Task: estimate the DFT-r2SCAN result for FeZnSb2 [P-3m1].
Answer: mean Bader charge on iron atoms 0.20 e, mean Bader charge on zinc atoms 0.23 e and mean Bader charge on antimony atoms -0.22 e

Task: estimate the r2SCAN+rVV10 result for HfNBr (hafnium nitride bromide) [Pmmn].
Answer: mean Bader charge on hafnium atoms 2.41 e, mean Bader charge on nitrogen atoms -1.76 e and mean Bader charge on bromine atoms -0.66 e

Q: What does r2SCAN+rVV10 give for TiBi4 [Ibam]?
A: The mean Bader charge on titanium atoms is 0.99 e and the mean Bader charge on bismuth atoms is -0.25 e.

Q: What does DFT-r2SCAN give for Ag2ZnSbS4 [I-4]?
A: The mean Bader charge on silver atoms is 0.44 e, the mean Bader charge on zinc atoms is 0.96 e, the mean Bader charge on antimony atoms is 1.35 e and the mean Bader charge on sulfur atoms is -0.80 e.

Task: estimate the DFT-r2SCAN result for Ba2Sr3Ga5Sn [P-6m2].
Answer: mean Bader charge on barium atoms 1.10 e, mean Bader charge on strontium atoms 1.28 e, mean Bader charge on gallium atoms -0.74 e and mean Bader charge on tin atoms -2.31 e

Task: estimate the DFT-r2SCAN result for Rb2PaW3O12 [R-3m].
Answer: mean Bader charge on rubidium atoms 0.92 e, mean Bader charge on protactinium atoms 2.98 e, mean Bader charge on tungsten atoms 3.11 e and mean Bader charge on oxygen atoms -1.18 e

Task: estimate the DFT-r2SCAN result for BaNb7O9 [P4/mmm].
Answer: mean Bader charge on barium atoms 1.61 e, mean Bader charge on niobium atoms 1.46 e and mean Bader charge on oxygen atoms -1.32 e

Task: estimate the DFT-r2SCAN result for Hf2Fe5GeB2 [P4/mbm].
Answer: mean Bader charge on hafnium atoms 1.59 e, mean Bader charge on iron atoms -0.19 e, mean Bader charge on germanium atoms -0.45 e and mean Bader charge on boron atoms -0.89 e

Q: What does r2SCAN+U+rVV10 give for Cu2CoCl5 [Cm]?
A: The mean Bader charge on copper atoms is 0.87 e, the mean Bader charge on cobalt atoms is 1.23 e and the mean Bader charge on chlorine atoms is -0.59 e.

Task: estimate the DFT-r2SCAN result for Al2GeO4 [Ama2].
Answer: mean Bader charge on aluminum atoms 2.57 e, mean Bader charge on germanium atoms 1.35 e and mean Bader charge on oxygen atoms -1.62 e

Q: What does r2SCAN+rVV10 give for Cs2KGaP2 [Ibam]?
A: The mean Bader charge on cesium atoms is 0.69 e, the mean Bader charge on potassium atoms is 0.72 e, the mean Bader charge on gallium atoms is 0.75 e and the mean Bader charge on phosphorus atoms is -1.43 e.

Q: What does DFT-r2SCAN give for TaMnSi2 [Immm]?
A: The mean Bader charge on tantalum atoms is 1.13 e, the mean Bader charge on manganese atoms is -0.07 e and the mean Bader charge on silicon atoms is -0.53 e.

Q: What does DFT-r2SCAN give for Fr2YAgF6 [Fm-3m]?
A: The mean Bader charge on francium atoms is 0.93 e, the mean Bader charge on silver atoms is 0.79 e, the mean Bader charge on yttrium atoms is 2.35 e and the mean Bader charge on fluorine atoms is -0.83 e.

Task: estimate the r2SCAN+rVV10 result for Rb2Ac2PaS6 [C2/m].
Answer: mean Bader charge on rubidium atoms 0.82 e, mean Bader charge on actinium atoms 2.06 e, mean Bader charge on protactinium atoms 2.25 e and mean Bader charge on sulfur atoms -1.34 e

Q: What does DFT-r2SCAN give for La2AgSn3 [Fmmm]?
A: The mean Bader charge on lanthanum atoms is 1.44 e, the mean Bader charge on silver atoms is -0.66 e and the mean Bader charge on tin atoms is -0.74 e.

Task: estimate the r2SCAN+rVV10 result for CdGe5Br12 [C2/m].
Answer: mean Bader charge on cadmium atoms 1.08 e, mean Bader charge on germanium atoms 0.99 e and mean Bader charge on bromine atoms -0.50 e

Q: What does r2SCAN+rVV10 give for HgHI [C2]?
A: The mean Bader charge on mercury atoms is 0.28 e, the mean Bader charge on hydrogen atoms is -0.01 e and the mean Bader charge on iodine atoms is -0.27 e.

Q: What does DFT-r2SCAN give for Ce2TcNi3Si4 [P-4m2]?
A: The mean Bader charge on cerium atoms is 1.52 e, the mean Bader charge on technetium atoms is -0.75 e, the mean Bader charge on nickel atoms is -0.72 e and the mean Bader charge on silicon atoms is -0.03 e.

Task: estimate the DFT-r2SCAN result for V4O5(AsO4)2 [P1].
Answer: mean Bader charge on vanadium atoms 2.19 e, mean Bader charge on arsenic atoms 2.86 e and mean Bader charge on oxygen atoms -1.11 e

Task: estimate the r2SCAN+rVV10 result for Ba2Cu2S3 [C2/m].
Answer: mean Bader charge on barium atoms 1.44 e, mean Bader charge on copper atoms 0.37 e and mean Bader charge on sulfur atoms -1.21 e

Task: estimate the r2SCAN+rVV10 result for elpasolite Cs2NaScBr6 [Fm-3m].
Answer: mean Bader charge on cesium atoms 0.86 e, mean Bader charge on sodium atoms 0.87 e, mean Bader charge on scandium atoms 1.93 e and mean Bader charge on bromine atoms -0.76 e

Q: What does r2SCAN+rVV10 give for Y4AsTe3 [I4/mmm]?
A: The mean Bader charge on yttrium atoms is 1.67 e, the mean Bader charge on arsenic atoms is -2.02 e and the mean Bader charge on tellurium atoms is -1.56 e.

Task: estimate the DFT-r2SCAN result for KAc(CN2)2 [I422].
Answer: mean Bader charge on potassium atoms 0.81 e, mean Bader charge on actinium atoms 2.30 e, mean Bader charge on carbon atoms 1.69 e and mean Bader charge on nitrogen atoms -1.62 e

Q: What does DFT-r2SCAN give for Hf2Co3Al [P6_3/mmc]?
A: The mean Bader charge on hafnium atoms is 1.38 e, the mean Bader charge on cobalt atoms is -1.42 e and the mean Bader charge on aluminum atoms is 1.48 e.

Task: estimate the DFT-r2SCAN result for Rh2IrTe6 [C2/m].
Answer: mean Bader charge on rhodium atoms -0.20 e, mean Bader charge on iridium atoms -0.39 e and mean Bader charge on tellurium atoms 0.13 e

Q: What does r2SCAN+rVV10 give for C44H28LiN4 [P-1]?
A: The mean Bader charge on lithium atoms is 0.90 e, the mean Bader charge on carbon atoms is 0.06 e, the mean Bader charge on nitrogen atoms is -1.26 e and the mean Bader charge on hydrogen atoms is 0.06 e.

Q: What does DFT-r2SCAN give for Hf2Ta2C3 [C2/m]?
A: The mean Bader charge on hafnium atoms is 1.60 e, the mean Bader charge on tantalum atoms is 1.55 e and the mean Bader charge on carbon atoms is -2.10 e.

Q: What does r2SCAN+rVV10 give for Tl2UCl5F [Cm]?
A: The mean Bader charge on thallium atoms is 0.79 e, the mean Bader charge on uranium atoms is 2.45 e, the mean Bader charge on chlorine atoms is -0.67 e and the mean Bader charge on fluorine atoms is -0.71 e.

Q: What does DFT-r2SCAN give for Y3ScRu8 [R3m]?
A: The mean Bader charge on yttrium atoms is 1.62 e, the mean Bader charge on scandium atoms is 1.58 e and the mean Bader charge on ruthenium atoms is -0.81 e.

Task: estimate the r2SCAN+U result for KMnPaO5 [C2/c].
Answer: mean Bader charge on potassium atoms 0.86 e, mean Bader charge on manganese atoms 1.92 e, mean Bader charge on protactinium atoms 3.00 e and mean Bader charge on oxygen atoms -1.16 e

Q: What does DFT-r2SCAN give for Hf4O [Cmce]?
A: The mean Bader charge on hafnium atoms is 0.38 e and the mean Bader charge on oxygen atoms is -1.51 e.

Q: What does DFT-r2SCAN give for Cu3Si (tricopper silicide) [Cmcm]?
A: The mean Bader charge on copper atoms is -0.01 e and the mean Bader charge on silicon atoms is 0.02 e.